| Crystal | Symmetry | System | Functional | Remark | Result |
|---|---|---|---|---|---|
| MoS2 | P63/mmc | Se migration by the vacancy mechanism, bulk 2H, on S's site, paired with a vacancy of S, charge 0 | DFT-r2SCAN | At the highest saddle the closed shell isn't the lowest electronic state; If the spin changes on the way, to 2 unpaired electrons, the barrier in r2SCAN could be as low as 2.49 eV; If the spin changes on the way, to 2 unpaired electrons, the barrier in HSE06 could be as low as 2.41 eV | migration energy for two-dimensional diffusion in the (0 0 1) plane 2.70 eV; highest transition-state energy among solute hops 2.38 eV; upper limit on E_mig for 3D diffusion 4.92 eV |
| ZnSe | - | Br migration by the interstitial mechanism, zinc-blende, charge +1 | RPA+ on r2SCAN's orbitals | this method missed its lab check | 3D migration barrier 0.67 eV |